First-principles data

ordered W0.5Mo0.5Se2 [Cmm2, No. 35], Se on the W site (Se_W) by r2SCAN+rVV10 with HSE06 band edges (remark: further charges may be stable) → transition level above valence band (0/-1) 0.72 eV, transition level below conduction band (0/-1) 0.77 eV, transition level above valence band (-1/-2) 1.28 eV, transition level below conduction band (-1/-2) 0.22 eV
BeMg3Te4 [Cm, No. 8] by r2SCAN → static permittivity 8
Rh6SnSb [Fm-3m, No. 225] by r2SCAN → states at Fermi level with spin-orbit coupling 0.83 per eV per atom
InB3Sb4 [Cm, No. 8] by PBEsol → energy of formation 0.5 eV/atom
half-Heusler CePtBi by r2SCAN+rVV10 → largest spin moment within a sphere 0.92 μB
Sc12Fe6Bi [Im-3, No. 204] by r2SCAN + spin-orbit coupling → orbital moments (spins along a, Fe) 0.037 μB
SrBiAsO6 [P312, No. 149], (0001) in-plane biaxial strain of +1.2% by DSH → calculated band gap 4.6 eV
Fe5Ga3 [Cmmm, No. 65] by r2SCAN + spin-orbit coupling → spin magnetisation 1.50 T
In2Ta3Se6 [P-6m2, No. 187] by r2SCAN+rVV10 → resistivity times mean free path along worst axis 103 ×10⁻¹⁶ Ω m²
ordered CaHf0.5Zr0.5O3 [P21/c, No. 14] by HSE06 → calculated band gap 5.9 eV
TiIrCuZn [F-43m] by r2SCAN → plasma frequency 4.75 eV, rms Fermi velocity 4.49 ×10⁵ m/s, resistivity times mean free path 10.1 ×10⁻¹⁶ Ω m²
hexagonal Ti2AlC (0001)/hexagonal Hf5Si3 (0001) by r2SCAN+rVV10 → work of separation 4.02 J/m², shortest distance across 2.64 Å, contact potential 0.535 eV